First-principles data

1. rhombohedral TlFeB₂O₆ (R-3): DFT (PBEsol) (remark: not the ground state) unit-cell volume (hexagonal axes, Z = 3) 305.3 Å³
2. orthorhombic barium dibromide (Pnma): PET-OMat-S+D3(BJ) (machine-learned potential) unit-cell volume 408.7 Å³, number of formula units Z 4
3. tetragonal Au₂Sn (P4/nmm): SCAN+rVV10 unit-cell volume (6 atoms) 119.3 Å³
4. trigonal Hg₃SeTe₂ (P3m1): PET-OMAD-S (machine-learned potential) unit-cell volume (Z = 1) 196.2 Å³